| Crystal | Symmetry | Case | Theory | Remark | Result |
|---|---|---|---|---|---|
| zinc-blende CdTe | F4̄3m, cubic | As dopant on a Te site (As_{Te}) | HSE06 | the host may rearrange around As_Te(+1); shallow levels aren't counted | highest stable charge 1 e |
| vanadium cobalt ruthenium silicide (VCoRuSi) | F4̄3m, cubic | - | r2SCAN | - | shear modulus 96 GPa |
| zirconium nickel silicide (Zr₂NiSi₂) | C2/m, monoclinic | (010) surface plane, 7.7 Å thick layer | r2SCAN | - | surface energy 2.44 J/m² |
| SrBe13 | Fm-3c | - | r2SCAN | - | phonon-limited resistivity at 300 K 17.0 μΩ cm |